Simulation summary

crystal & symmetry & system & theory & remark & result \\
\hline
cubic Co$_{4}$NbSc & F$\bar{4}$3m, cubic & - & hybrid DFT (HSE06) & - & lowest optical phonon at the zone centre (negative if imaginary) 50.58 cm⁻¹ \\
monoclinic CuLa$_{2}$O$_{6}$Ru & C2/m, monoclinic & - & PBEsol+U & - & electronic permittivity 7.90; ionic permittivity 15.7; refractive index 2.81; birefringence 0.453; reflectance below the gap 0.226; electronic polarisability 20.5 Å³ per formula unit \\
trigonal Mn$_{2}$O$_{9}$Sr$_{3}$Ti & P$\bar{3}$m1, trigonal & at 600 K & r2SCAN+U & - & lattice thermal conductivity 4.3 W/(m K); isotopically pure lattice thermal conductivity 4.3 W/(m K); lattice thermal conductivity in 100 nm grains 3.8 W/(m K); lattice thermal diffusivity 1.2 mm²/s; isochoric heat capacity 3.44 MJ/(m³ K); heat capacity weighted anharmonic linewidth percent of frequency 5.8 \\
monoclinic Cr$_{3}$Li$_{4}$MnO$_{16}$P$_{4}$ & Pm, monoclinic & - & r2SCAN+U & - & mean spins with what they induce (Mn) 5 μB \\
trigonal CsI$_{6}$PuV & P312, trigonal & - & r2SCAN+U & - & quadrupole coupling size (V) 0.245 MHz; highest NQR line (V) 0.049 MHz; field gradient Vzz (I) -19.2 ×10²¹ V/m²; field gradient's asymmetry (I) 0.44; quadrupole coupling size (I) 320 MHz; highest NQR line (I) 92.6 MHz \\
monoclinic H$_{2}$O$_{3}$PRb & P2$_{1}$/c, monoclinic & rubidium-site calcium ($\mathrm{Ca_{Rb}}$), site 4e at 0.05 0.02 0.23, in equilibrium with the phases into which the crystal would decompose & r2SCAN with HSE06 band edges & - & formation energy with Fermi level in mid gap 1.30 eV \\
tetragonal HgMg$_{2}$Se$_{5}$Zn$_{2}$ & I$\bar{4}$m2, tetragonal & (100)-oriented surface, 8.3 Å film & DFT (r2SCAN) & - & theoretical smallest direct gap 1.734 eV \\
monoclinic O$_{6}$Si$_{2}$Ti & C2/c, monoclinic & (11$\bar{1}$)-oriented surface, O-terminated, with Si beneath & DFT (r2SCAN) & - & outer atoms move out from slab middle (O) -0.13 Å \\
orthorhombic Ga$_{2}$GeSe$_{4}$ & Cccm, orthorhombic & - & DFT (r2SCAN) & - & mean Bader basin volume (Ga) 13.5 Å³; mean Bader basin volume (Ge) 20.7 Å³; mean Bader basin volume (Se) 30.0 Å³ \\
rhombohedral CaO$_{6}$Y$_{2}$Zr & R3, rhombohedral & - & DFT (r2SCAN) & signs depend on the cell's orientation & piezoelectric strain coefficient (d11) -0.9 pC/N; piezoelectric strain coefficient (d14) 1.4 pC/N; piezoelectric strain coefficient (d15) -2.7 pC/N; piezoelectric strain coefficient (d22) -0.3 pC/N; piezoelectric strain coefficient (d31) 0.0 pC/N; piezoelectric strain coefficient (d33) -3.6 pC/N \\
hexagonal B$_{2}$Nb$_{4}$SnTe & P$\bar{6}$m2, hexagonal & -2.4% uniaxial strain along [11-20] & MACE-MPA-0 (machine-learned potential) & - & energy relative to the unstrained cell 5.767 meV/atom; uniaxial stress, positive in tension -4.766 GPa \\
C14H19NO4 & P21 & - & r2SCAN+rVV10 & - & mean Bader charge (C) 0.28 e; mean Bader charge (H) 0.12 e; mean Bader charge (O) -1.23 e; mean Bader charge (N) -1.31 e \\